At the r²SCAN level, La2PtSn (space group Amm2) shows an energy above hull of 67 meV/atom, a cohesive energy of 5.24 eV/atom, a states at Fermi level of 0.39 per eV per atom, an unenhanced Sommerfeld coefficient of 3.72 mJ/(mol K²), a density of 8.49 g/cm³ and a formation energy with spin-orbit coupling of -1.020 eV/atom.
At the r²SCAN level, Y4TiCo5 (space group P4/mmm, #123) shows an energy above hull of 71 meV/atom, a cohesive energy of 4.58 eV/atom, a states at Fermi level of 0.47 per eV per atom, an unenhanced Sommerfeld coefficient of 11.2 mJ/(mol K²) and a density of 6.42 g/cm³.
At the r2SCAN+rVV10 level, SrAgBi2 (space group P4/nmm, #129) shows an energy above hull of 52 meV/atom, a cohesive energy of 3.04 eV/atom, a states at Fermi level of 0.54 per eV per atom, an unenhanced Sommerfeld coefficient of 5.12 mJ/(mol K²), a density of 8.77 g/cm³ and a formation energy with spin-orbit coupling of -0.516 eV/atom.
At the r2SCAN+U level, Rb4LiMn3F12 (space group Im-3m, #229) shows an energy above hull of 16 meV/atom, a states at Fermi level of 0.20 per eV per atom, an unenhanced Sommerfeld coefficient of 9.2 mJ/(mol K²) and a density of 4.25 g/cm³.
At the r²SCAN level, Li2BaP4 (space group Fddd, #70) shows an energy above hull of 2 meV/atom, a cohesive energy of 3.47 eV/atom, a states at Fermi level of 0.015 per eV per atom, an unenhanced Sommerfeld coefficient of 0.28 mJ/(mol K²) and a density of 3.18 g/cm³.
At the r²SCAN level, Tm2Fe3Si5 (space group P4/mnc, #128) shows an energy above hull of 0.0 meV/atom, a states at Fermi level of 0.29 per eV per atom, an unenhanced Sommerfeld coefficient of 6.9 mJ/(mol K²), a density of 7.56 g/cm³ and a net moment without 4f moments of 0.00 μB per formula unit.
At the r²SCAN level, ScNi2Zn (space group I4/mmm, #139) shows an energy above hull of 49 meV/atom, a cohesive energy of 4.10 eV/atom, a states at Fermi level of 0.69 per eV per atom, an unenhanced Sommerfeld coefficient of 6.48 mJ/(mol K²) and a density of 7.07 g/cm³.
According to r²SCAN, HfCo4Ag (space group F-43m) has an energy above hull of 90 meV/atom, a cohesive energy of 4.77 eV/atom, a states at Fermi level of 1.01 per eV per atom, an unenhanced Sommerfeld coefficient of 14.22 mJ/(mol K²), a density of 10.89 g/cm³ and a formation energy with spin-orbit coupling of -0.083 eV/atom.
At the r²SCAN level, Nb6GaSb (space group Pm-3, #200) shows an energy above hull of 43 meV/atom, a cohesive energy of 5.78 eV/atom, a states at Fermi level of 1.20 per eV per atom, an unenhanced Sommerfeld coefficient of 22.64 mJ/(mol K²), a density of 8.70 g/cm³ and a formation energy with spin-orbit coupling of -0.279 eV/atom.
According to r²SCAN, ScZr11 (space group P6/mmm, #191) has an energy above hull of 60 meV/atom, a cohesive energy of 5.51 eV/atom, a states at Fermi level of 0.87 per eV per atom, an unenhanced Sommerfeld coefficient of 24.6 mJ/(mol K²) and a density of 6.20 g/cm³.
At the r²SCAN level, BaAg2ZnIn (space group Imm2, #44) shows an energy above hull of 54 meV/atom, a cohesive energy of 2.61 eV/atom, a states at Fermi level of 0.46 per eV per atom, an unenhanced Sommerfeld coefficient of 5.40 mJ/(mol K²) and a density of 7.10 g/cm³.
At the r²SCAN level, Y2ScIr2 (space group C2/m, #12) shows an energy above hull of 57 meV/atom, a cohesive energy of 6.16 eV/atom, a states at Fermi level of 0.49 per eV per atom, an unenhanced Sommerfeld coefficient of 5.80 mJ/(mol K²), a density of 9.22 g/cm³ and a formation energy with spin-orbit coupling of -0.841 eV/atom.
According to r²SCAN, Co4GeN (space group C2/c, #15) has an energy above hull of 173 meV/atom, a cohesive energy of 4.48 eV/atom, a states at Fermi level of 0.49 per eV per atom, an unenhanced Sommerfeld coefficient of 6.96 mJ/(mol K²) and a density of 8.48 g/cm³.
According to r²SCAN, Y5RhPt2 (space group Pbam, #55) has an energy above hull of 30 meV/atom, a cohesive energy of 5.62 eV/atom, a states at Fermi level of 0.74 per eV per atom, an unenhanced Sommerfeld coefficient of 13.92 mJ/(mol K²), a density of 7.92 g/cm³ and a formation energy with spin-orbit coupling of -0.930 eV/atom.
According to r²SCAN, Sr2GaSn3 (space group Pmm2, #25) has an energy above hull of 111 meV/atom, a cohesive energy of 3.21 eV/atom, a states at Fermi level of 0.37 per eV per atom, an unenhanced Sommerfeld coefficient of 5.28 mJ/(mol K²), a density of 5.30 g/cm³ and a formation energy with spin-orbit coupling of -0.509 eV/atom.
According to r²SCAN, Zr5NbC6 (space group C2/m, #12) has an energy above hull of 0.0 meV/atom, a cohesive energy of 7.67 eV/atom, a states at Fermi level of 0.18 per eV per atom, an unenhanced Sommerfeld coefficient of 5.2 mJ/(mol K²) and a density of 6.76 g/cm³.
At the r²SCAN level, LaAg4Al8 (space group I4/mmm, #139) shows an energy above hull of 15 meV/atom, a cohesive energy of 3.59 eV/atom, a states at Fermi level of 0.31 per eV per atom, an unenhanced Sommerfeld coefficient of 9.5 mJ/(mol K²) and a density of 5.63 g/cm³.
According to r²SCAN, Ni3RhAl4 (space group P4/mmm) has an energy above hull of 12 meV/atom, a cohesive energy of 5.01 eV/atom, a states at Fermi level of 0.33 per eV per atom, an unenhanced Sommerfeld coefficient of 6.24 mJ/(mol K²) and a density of 6.62 g/cm³.
According to r²SCAN, CaAg4Ga (space group F-43m, #216) has an energy above hull of 107 meV/atom, a cohesive energy of 2.86 eV/atom, a states at Fermi level of 0.41 per eV per atom, an unenhanced Sommerfeld coefficient of 5.76 mJ/(mol K²) and a density of 7.54 g/cm³.
At the r²SCAN level, Mn8Ge2B3 (space group Pmmn, #59) shows an energy above hull of 47 meV/atom, a cohesive energy of 4.27 eV/atom, a states at Fermi level of 0.32 per eV per atom, an unenhanced Sommerfeld coefficient of 9.6 mJ/(mol K²) and a density of 6.83 g/cm³.
At the r²SCAN level, TaRhZn (space group P63/mmc, #194) shows an energy above hull of 89 meV/atom, a cohesive energy of 5.35 eV/atom, a states at Fermi level of 0.63 per eV per atom, an unenhanced Sommerfeld coefficient of 4.44 mJ/(mol K²), a density of 13.06 g/cm³ and a formation energy with spin-orbit coupling of -0.395 eV/atom.
At the r²SCAN level, LaIrIn (space group C2/m, #12) shows an energy above hull of 18 meV/atom, a cohesive energy of 5.24 eV/atom, a states at Fermi level of 0.42 per eV per atom, an unenhanced Sommerfeld coefficient of 2.94 mJ/(mol K²), a density of 10.16 g/cm³ and a formation energy with spin-orbit coupling of -0.743 eV/atom.
According to r²SCAN, SrIrCuGe2 (space group I-4m2, #119) has an energy above hull of 86 meV/atom, a cohesive energy of 4.59 eV/atom, a states at Fermi level of 0.46 per eV per atom, an unenhanced Sommerfeld coefficient of 5.40 mJ/(mol K²), a density of 8.56 g/cm³ and a formation energy with spin-orbit coupling of -0.470 eV/atom.
According to r²SCAN, Sc2MgMo (space group Pmmm, #47) has an energy above hull of 114 meV/atom, a cohesive energy of 3.76 eV/atom, a states at Fermi level of 1.07 per eV per atom, an unenhanced Sommerfeld coefficient of 10.04 mJ/(mol K²) and a density of 4.11 g/cm³.